DFT results

crystal  symmetry  case  functional  largest Ni–ligand distance in the first coordination shell [Å]  mean ε$_{trans}$ [%]
La$_{4}$NiO$_{8}$  No. 65  uniaxial [001] strain of -1%  r2SCAN meta-GGA  2.002  0.320